Computed values

According to DFT-LDA, GaZn5 [P-6m2] (remark: doubtful: it includes the strain energy of another functional's geometry) has an enthalpy of formation of 0.1 eV/atom.
At the AM05 level, Mg2CdZnSe2S2 [Amm2] shows an enthalpy of formation of -0.9 eV/atom.
According to r2SCAN+rVV10, K2LaCeTe4 [P2/m] has an enthalpy of formation of -1.7 eV/atom.
At the GGA-PBEsol level, CoPtBr6 [R-3] shows an enthalpy of formation of -0.4 eV/atom.